First-principles data

According to Boltzmann equation in r2SCAN, with Sc's mass set to 175, ScLuH2O2 (space group P-4m2, tetragonal) (temperature: 300, grain: 20, mass of: Sc, mass: 175.0) has a direction-averaged κL (20 nm grains, 300 K, r²SCAN phonon BTE, one element's mass changed) of 4.95 W/m-K.
At the r2SCAN+rVV10 with HSE06 band edges level, vanadium on the Pt site in alpha-platinum(IV) oxide (space group P63mc, hexagonal) shows an ε(+/0) − Ev of 0.96 eV, an Ec − ε(+/0) of 2.09 eV, an ε(0/−) − Ev of 1.98 eV and an Ec − ε(0/−) of 1.06 eV.
According to MACE-MPA-0 (machine-learned potential), Zn2GeSi2O8 (space group C2/m, monoclinic) has a modulus of rigidity (Hill average) of 70.73 GPa, a Young's modulus E in the Hill approximation of 184.0 GPa and a Poisson's ratio (Voigt–Reuss–Hill average) of 0.301.
According to r2SCAN, ZnMg2SeS2 (space group Cmc21, orthorhombic) has an average volume per atom of 23 A^3/atom.
According to r2SCAN, MgSi (magnesium silicide) (space group Cmcm, orthorhombic) has a silicon electric field gradient (Vzz) of 1.49 ×10²¹ V/m² and a quadrupole asymmetry parameter for silicon of 0.73.
According to SOGGA11, Na3HF2 (space group P-3m1, trigonal) has an average volume per atom of 16 A^3/atom.
According to r2SCAN, Zr2Pd3 intermetallic (space group Cmcm, orthorhombic) has a lightness (L*) of 68, an a* coordinate in CIELAB color space of 5, a CIE 1976 b* coordinate of -1 and a metric chroma C*ab of 5.
At the HSE06 level, LaMnAl6 intermetallic (space group P4/mmm, tetragonal) (ferromagnetic) shows a calculated band-gap energy of 0.0 eV.
According to r2SCAN, CuAgCa2S2F2 (space group P-4m2, tetragonal) has a photon energy at which the absorption coefficient reaches 10 μm⁻¹ of 3.543 eV, a reflectivity at 589 nm of 18.80 %, a real refractive index (589 nm) of 2.526, an extinction coefficient k at 589 nm of 0.112, a real refractive index (193 nm) of 1.979 and an extinction coefficient k at 193 nm of 1.174.
According to r2SCAN+rVV10, C7H5KO5S (space group P-1, triclinic) has a potassium electric field gradient (Vzz) of 2.04 ×10²¹ V/m², a quadrupole asymmetry parameter for potassium of 0.04, a modulus of the potassium nuclear quadrupole coupling e²Qq/h of 2.97 MHz, a max. NQR freq. (K) of 1.48 MHz, a sulfur electric field gradient (Vzz) of 1.79 ×10²¹ V/m² and a quadrupole asymmetry parameter for sulfur of 0.15.
According to r2SCAN, Sr5B3O9Cl (space group C2221, orthorhombic) has an E_above_hull of 0.0 meV per atom, an energy of cohesion of 6.11 eV atom⁻¹ and a theoretical density of 4.09 g/cm3.
At the r2SCAN level, Zr3InN (space group P-1) shows a net magnetization of 0.063 T and a Fermi-level spin polarization of -7 %.
According to r2SCAN, a defect pair of Ti on the Hf site and Sr on the Hf site in ferroelectric orthorhombic hafnium dioxide (remark: the host may rearrange around Sr_Hf–Ti_Hf(+1); the host may rearrange around Sr_Hf–Ti_Hf(0)) has an ε(+/0) − Ev of -0.01 eV.
At the r2SCAN level, CoNi3 intermetallic (space group Pmmm, orthorhombic) shows a bulk elastic modulus of 222 GPa.
According to r2SCAN, Al2MgSiN4 (space group I-42m, tetragonal) (temp. 300 K) has a κ_lat of 120 W/m-K, a lattice thermal conductivity κ_pure of isotopically pure material of 130 W/m-K, a lattice thermal conductivity at a crystallite size of 100 nm of 50 W/m-K, a lattice thermal diffusivity of 52 mm²/s, an isochoric heat capacity per unit volume of 2.37 MJ/(m³ K) and a heat-capacity-weighted relative anharmonic linewidth (% of phonon frequency) of 0.23.
At the r2SCAN level, HfNiP (space group P63/mmc) shows a nickel electric field gradient (Vzz) of -0.79 ×10²¹ V/m², a quadrupole asymmetry parameter for nickel of 0.00, a modulus of the nickel nuclear quadrupole coupling e²Qq/h of 3.09 MHz, a max. NQR freq. (Ni) of 1.54 MHz, a phosphorus electric field gradient (Vzz) of 1.34 ×10²¹ V/m² and a quadrupole asymmetry parameter for phosphorus of 0.00.